Simulation summary

## ordered ZnS$_{0.5}$Te$_{0.5}$ (P3m1), biaxially strained by +2.4% in the (11$\bar{2}$0) plane, cell otherwise fixed
HSE06 hybrid DFT results
⟨d$_{NN}$⟩: 2.477 Å
minimum distance from S to its nearest neighbors: 2.376 Å
largest S–ligand distance in the first coordination shell: 2.522 Å

## Ga$_{2}$S$_{2}$Te (010) surface (Cc), film thickness 6.9 Å
HSE06 hybrid DFT results
⟨d$_{NN}$⟩: 2.294 Å
z$_{max}$ − z$_{min}$ of the slab's atomic positions: 7.161 Å
shortest interatomic distance: 2.092 Å

## MgBeGe$_{2}$P$_{4}$ (I$\bar{4}$), biaxially strained by +2% in the (110) plane, cell otherwise fixed
HSE06 hybrid DFT results
⟨d$_{NN}$⟩: 2.308 Å
minimum distance from P to its nearest neighbors: 2.237 Å
largest P–ligand distance in the first coordination shell: 2.511 Å

## MoOs3 (Pmmn), on the lattice of CrOs3
r2SCAN meta-GGA results
⟨d$_{NN}$⟩: 2.633 Å
⟨d⟩ from the Mo site to its 12 NNs: 2.671 Å

## ordered Sc$_{0.6}$Ga$_{0.4}$N (010) surface (Immm), film thickness 4.4 Å
HSE06 hybrid DFT results
⟨d$_{NN}$⟩: 2.112 Å
z$_{max}$ − z$_{min}$ of the slab's atomic positions: 2.658 Å
shortest interatomic distance: 2.081 Å

## Ti$_{5}$Rh (C2/m), +3.38% shear, axes [001] and [010]
r2SCAN meta-GGA results
⟨d$_{NN}$⟩: 2.643 Å
minimum distance from Rh to its nearest neighbors: 2.574 Å
largest Rh–ligand distance in the first coordination shell: 3.338 Å

## Hf$_{6}$AgSb$_{2}$ (10$\bar{1}$0) surface (P$\bar{6}$2m), film thickness 13.3 Å
r2SCAN meta-GGA results
⟨d$_{NN}$⟩: 2.855 Å
z$_{max}$ − z$_{min}$ of the slab's atomic positions: 11.55 Å
shortest interatomic distance: 2.703 Å

## Cd$_{3}$Al$_{2}$Te$_{6}$ (R3), keeping the Zn$_{3}$Al$_{2}$Te$_{6}$ lattice
r2SCAN meta-GGA results
⟨d$_{NN}$⟩: 2.626 Å
⟨d⟩ from the Cd site to its 4 NNs: 2.747 Å

## orthorhombic TiNiSi (Pnma), +2.4% shear strain between [010] and [001]
r2SCAN meta-GGA results
⟨d$_{NN}$⟩: 2.371 Å
minimum distance from Ti to its nearest neighbors: 2.564 Å
largest Ti–ligand distance in the first coordination shell: 2.914 Å

## SrCa$_{3}$Cu (Pm$\bar{3}$m), keeping the SrCa$_{3}$Pt lattice
r2SCAN meta-GGA results
⟨d$_{NN}$⟩: 3.095 Å
⟨d⟩ from the Cu site to its 6 NNs: 2.858 Å

## TiTa$_{7}$ (P4/mmm), keeping the TiW$_{7}$ lattice
r2SCAN meta-GGA results
⟨d$_{NN}$⟩: 2.741 Å
⟨d⟩ from the Ta site to its 8 NNs: 2.743 Å

## Sc$_{5}$In$_{4}$Sn (P4/mmm), keeping the Sc$_{5}$In$_{4}$Ga lattice
r2SCAN meta-GGA results
⟨d$_{NN}$⟩: 3.091 Å
⟨d⟩ from the Sn site to its 12 NNs: 3.133 Å

## AgCuIn$_{2}$Te$_{4}$ (I$\bar{4}$2m), biaxially strained by +2% in the (001) plane, cell otherwise fixed
r2SCAN meta-GGA results
⟨d$_{NN}$⟩: 2.703 Å
minimum distance from Cu to its nearest neighbors: 2.613 Å
largest Cu–ligand distance in the first coordination shell: 2.613 Å

## Mg$_{5}$RhCu (P4/mmm), keeping the Mg$_{5}$RhAg lattice
r2SCAN meta-GGA results
⟨d$_{NN}$⟩: 2.769 Å
⟨d⟩ from the Cu site to its 12 NNs: 3.039 Å

## RbBe$_{2}$F$_{5}$ (C2), +4.5% shear, axes [010] and [100]
r2SCAN meta-GGA results
⟨d$_{NN}$⟩: 1.679 Å
minimum distance from F to its nearest neighbors: 1.488 Å
largest F–ligand distance in the first coordination shell: 1.579 Å

## MnGaSn (001) surface (I4/mmm), film thickness 6.1 Å
DFT (PBEsol) results
⟨d$_{NN}$⟩: 2.690 Å
z$_{max}$ − z$_{min}$ of the slab's atomic positions: 4.207 Å
shortest interatomic distance: 2.571 Å

## AuAgBiSe$_{3}$ (010) surface (P2$_{1}$/m), film thickness 8.2 Å
DFT (PBEsol) results
⟨d$_{NN}$⟩: 2.545 Å
z$_{max}$ − z$_{min}$ of the slab's atomic positions: 6.616 Å
shortest interatomic distance: 2.404 Å

## WRh$_{2}$Co (100) surface (Ama2), film thickness 8.5 Å
DFT (PBEsol) results
⟨d$_{NN}$⟩: 2.509 Å
z$_{max}$ − z$_{min}$ of the slab's atomic positions: 6.453 Å
shortest interatomic distance: 2.446 Å

## AuPb$_{3}$ (101) surface (I$\bar{4}$2m), film thickness 8.0 Å
DFT (PBEsol) results
⟨d$_{NN}$⟩: 2.946 Å
z$_{max}$ − z$_{min}$ of the slab's atomic positions: 6.135 Å
shortest interatomic distance: 2.870 Å

## V$_{5}$Pd (Cmmm), [001] axis strained by -2.25%, remaining dimensions unchanged
r2SCAN meta-GGA results
⟨d$_{NN}$⟩: 2.478 Å
minimum distance from V to its nearest neighbors: 2.438 Å
largest V–ligand distance in the first coordination shell: 3.083 Å

## YNbO$_{4}$ (I4$_{1}$/amd), +1.5% shear, axes [100] and [001]
r2SCAN meta-GGA results
⟨d$_{NN}$⟩: 1.914 Å
minimum distance from O to its nearest neighbors: 1.837 Å
largest O–ligand distance in the first coordination shell: 1.848 Å

## NbSn4S6Se4 (P3m1), +2.4% shear strain between [11-20] and [1-100]
r²SCAN+D3(BJ) results
⟨d$_{NN}$⟩: 2.582 Å
minimum distance from Nb to its nearest neighbors: 2.517 Å
largest Nb–ligand distance in the first coordination shell: 2.672 Å

## TaCuZn2, (110) film, about 8 Å thick, with Au for the outermost Cu
DFT (PBEsol) results
⟨d$_{NN}$⟩: 2.583 Å
separation of the outermost nuclei along the surface normal: 6.179 Å
minimum distance d$_{min}$ from a substitution site to any atom in the rest of the slab: 2.586 Å

## NaTlAg$_{2}$Te$_{2}$ (P$\bar{3}$m1), keeping the NaTlAu$_{2}$Te$_{2}$ lattice
r2SCAN meta-GGA results
⟨d$_{NN}$⟩: 2.961 Å
⟨d⟩ from the Ag site to its 3 NNs: 2.703 Å